DFT results

According to r²SCAN, CaGa2P2 (P63/mmc) (at 300 kelvin) has a third-order anharmonic force in classically sampled thermal configurations as a percent of the harmonic force of 18, a 4ph percentage of the scattering rate of heat-carrying modes of 5 and a coherence contribution to lattice thermal conductivity in percent of 2.
At the r²SCAN+U level, SrCrVO5 (C2/c) (at 600 kelvin) shows a third-order anharmonic force in classically sampled thermal configurations as a percent of the harmonic force of 22, a 4ph percentage of the scattering rate of heat-carrying modes of 13 and a coherence contribution to lattice thermal conductivity in percent of 24.
According to r²SCAN, chalcopyrite ZnGeAs2 (at 600 kelvin) has a third-order anharmonic force in classically sampled thermal configurations as a percent of the harmonic force of 24, a 4ph percentage of the scattering rate of heat-carrying modes of 16 and a coherence contribution to lattice thermal conductivity in percent of 3.
According to r²SCAN+rVV10, MnFeSe2 (P-4m2) (at 300 kelvin) has a third-order anharmonic force in classically sampled thermal configurations as a percent of the harmonic force of 21, a 4ph percentage of the scattering rate of heat-carrying modes of 16 and a coherence contribution to lattice thermal conductivity in percent of 1.
At the r²SCAN+U level, Na2TiCl4 (Pbam) (at 300 kelvin) shows a third-order anharmonic force in classically sampled thermal configurations as a percent of the harmonic force of 26, a 4ph percentage of the scattering rate of heat-carrying modes of 18 and a coherence contribution to lattice thermal conductivity in percent of 24.
At the r²SCAN level, KMgP (P4/nmm) (at 600 kelvin) shows a third-order anharmonic force in classically sampled thermal configurations as a percent of the harmonic force of 26, a 4ph percentage of the scattering rate of heat-carrying modes of 16 and a coherence contribution to lattice thermal conductivity in percent of 6.